According to BLYP, YPdAg4 (space group F-43m) has a cell volume V of 495.9 Å³ and a number of atoms in the cell of 24.
According to r2SCAN, MgC2 (magnesium dicarbide) (space group P42/mnm, no. 136) has a cell volume V (Z = 2) of 76.44 Å³.
According to SCAN, Li3Cd (space group Fm-3m, no. 225) has a cell volume V (Z = 4) of 284.2 Å³.
At the r2SCAN level, SrAu2GeS4 (space group I222) shows a cell volume V (16 atoms) of 391.2 Å³.
According to r2SCAN, Hf5CuGe3 (space group P63/mcm) has a cell volume V (Z = 2) of 323.1 Å³ and a volume per atom of 17.95 Å³.
According to r2SCAN+D3, alpha-magnesium dihydride (space group P42/mnm, no. 136) has a cell volume V of 59.04 Å³, a number of atoms in the cell of 6 and a volume per atom of 9.840 Å³.
At the MACE-MPA-0+D3(BJ) (machine-learned potential) level, GaAsO4 (space group C2221) shows a cell volume V (24 atoms) of 370.9 Å³.
At the r2SCAN+rVV10 level, KZrAsO5 (space group C2/c, no. 15) shows a cell volume V of 460.5 Å³ and a number of atoms in the cell of 32.